Calculated properties

| Crystal | Symmetry | Theory | Result |
|---|---|---|---|
| Bi4InSe7 | P-3m1 | r2SCAN+rVV10 | energy above hull 39 meV/atom; cohesive energy 3.08 eV/atom; states at Fermi level 0.63 per eV per atom; unenhanced Sommerfeld coefficient 17.9 mJ/(mol K²); density 7.34 g/cm³; formation energy with spin-orbit coupling -0.364 eV/atom |
| EuRuOsP2 | I-4m2 | DFT (r2SCAN) | energy above hull 0.0 meV/atom; cohesive energy 5.61 eV/atom; states at Fermi level 0.45 per eV per atom; unenhanced Sommerfeld coefficient 5.30 mJ/(mol K²); density 9.55 g/cm³; formation energy with spin-orbit coupling -0.929 eV/atom |
| La2Mg17Ru4 | I-42m | DFT (r2SCAN) | energy above hull 10 meV/atom; cohesive energy 2.82 eV/atom; states at Fermi level 0.49 per eV per atom; unenhanced Sommerfeld coefficient 26.4 mJ/(mol K²); density 3.69 g/cm³ |
| CaRh4Sb2 | P42/mnm | DFT (r2SCAN) | energy above hull 40 meV/atom; cohesive energy 4.70 eV/atom; states at Fermi level 0.59 per eV per atom; unenhanced Sommerfeld coefficient 9.80 mJ/(mol K²); density 8.95 g/cm³; formation energy with spin-orbit coupling -0.560 eV/atom |